First-principles data

ordered HgSn0.5Si0.5As2 (I-4, no. 82)
functional: r2SCAN+rVV10
per-atom electron population of the occupied Hg(5d) states: 9.9
occupied Hg 5d band center relative to the Fermi level: -7.22 eV
per-atom electron population of the occupied Sn(5s) states: 1.3
occupied Sn 5s band center relative to the Fermi level: -8.24 eV
per-atom electron population of the occupied Sn(5p) states: 2.2
per-atom electron population of the occupied Si(3p) states: 2.4

PdAg4Zn15 (P4/mmm, no. 123)
functional: r2SCAN
per-atom electron population of the occupied Pd(4d) states: 9.6
occupied Pd 4d band center relative to the Fermi level: -3.64 eV
per-atom electron population of the occupied Ag(4d) states: 9.8
occupied Ag 4d band center relative to the Fermi level: -5.86 eV
per-atom electron population of the occupied Zn(3d) states: 10
occupied Zn 3d band center relative to the Fermi level: -8.02 eV

LiLa2Pt4Ge3 (P-4m2, no. 115)
functional: r2SCAN
per-atom electron population of the occupied La(5d) states: 2.1
occupied La 5d band center relative to the Fermi level: -2.73 eV
per-atom electron population of the occupied La(4f) states: 0.2
occupied La 4f band center relative to the Fermi level: -2.16 eV
per-atom electron population of the occupied Pt(5d) states: 9.0
occupied Pt 5d band center relative to the Fermi level: -3.63 eV

C14H18F4I2N2S2 (P-1)
functional: r2SCAN+rVV10
per-atom electron population of the occupied S(3p) states: 4.1
centroid of the occupied S 3p PDOS (E_VBM = 0): -2.25 eV
per-atom electron population of the occupied I(5p) states: 4.8
centroid of the occupied I 5p PDOS (E_VBM = 0): -2.13 eV
per-atom electron population of the occupied F(2p) states: 5.2
centroid of the occupied F 2p PDOS (E_VBM = 0): -6.79 eV

Ag8Zn2In (C2/m, no. 12)
functional: r2SCAN
per-atom electron population of the occupied Ag(4d) states: 9.9
occupied Ag 4d band center relative to the Fermi level: -5.07 eV
per-atom electron population of the occupied Zn(3d) states: 10
occupied Zn 3d band center relative to the Fermi level: -7.72 eV
per-atom electron population of the occupied In(5s) states: 1.5
occupied In 5s band center relative to the Fermi level: -5.86 eV

ZrNb2Mo (P4/mmm)
functional: r2SCAN
per-atom electron population of the occupied Zr(4d) states: 3.1
occupied Zr 4d band center relative to the Fermi level: -1.48 eV
per-atom electron population of the occupied Nb(4d) states: 4.2
occupied Nb 4d band center relative to the Fermi level: -1.83 eV
per-atom electron population of the occupied Mo(4d) states: 5.3
occupied Mo 4d band center relative to the Fermi level: -2.03 eV

GaSe (C2/m, no. 12)
functional: r2SCAN+rVV10
per-atom electron population of the occupied Ga(4s) states: 1.1
centroid of the occupied Ga 4s PDOS (E_VBM = 0): -6.43 eV
per-atom electron population of the occupied Ga(4p) states: 1.8
per-atom electron population of the occupied Se(4p) states: 4.4
centroid of the occupied Se 4p PDOS (E_VBM = 0): -2.94 eV

Ag7Ga5 (C2/m, no. 12)
functional: r2SCAN
per-atom electron population of the occupied Ag(4d) states: 9.8
occupied Ag 4d band center relative to the Fermi level: -5.27 eV
per-atom electron population of the occupied Ga(4s) states: 1.3
occupied Ga 4s band center relative to the Fermi level: -6.09 eV
per-atom electron population of the occupied Ga(4p) states: 2.3
occupied Ga 4p band center relative to the Fermi level: -3.78 eV